DFT results

compound	space group	functional	result
monoclinic GdNbO4	P2/c, no. 13	HSE06	cell volume V (Z = 2) 150.8 Å³
trigonal TiCoAl2	P3m1, no. 156	PBE	cell volume V (4 atoms) 58.73 Å³
B2 CdAg	-	PBE	cell volume V (Z = 1) 38.83 Å³
rhombohedral Cu5TeS3	R3m, no. 160	r²SCAN	cell volume V (hexagonal axes) 478.4 Å³; number of atoms in the cell 27